Computed values

Crystal; Space group; Theory; Result
Sr2CuGeSi2; #69; r2SCAN+rVV10; volume of the conventional unit cell (48 atoms) 1092 Å³
Zn2STe; #160; Stillinger-Weber (force field); "unit cell volume (hexagonal axes) 578.9 Å³; number of formula units Z 6; volume per atom 24.12 Å³"
Rb4AsI; #12; SevenNet-0 (machine-learned potential); volume of the unit cell (12 atoms) 662.1 Å³
Zr6P2N; #12; r²SCAN; "unit cell volume 321.8 Å³; number of atoms in the cell 18"
Pd3P2S8 (palladium thiophosphate); #164; PBE; volume of the conventional unit cell (13 atoms) 347.2 Å³
SnSO3; #148; r2SCANh; "conventional cell volume (hexagonal axes) 593.1 Å³; number of formula units Z 6"
Bi2AsP5S12; #6; rVV10; volume of the unit cell (Z = 1) 456.3 Å³
Cs2Ge2O3Se2; #215; HSE06; "volume of the conventional unit cell 597.4 Å³; number of formula units Z 2"
SbTeSe2; #1; vdW-DF-cx; "unit cell volume 236.3 Å³; number of formula units Z 2"
NbMoO2; #6; r²SCAN; "unit cell volume 455.4 Å³; number of formula units Z 9"
HoNi3Ge7; #167; PBE; unit cell volume (hexagonal axes, 66 atoms) 1069 Å³
Sc5Ir; #12; HSE06; "unit-cell volume 267.8 Å³; number of atoms in the cell 12"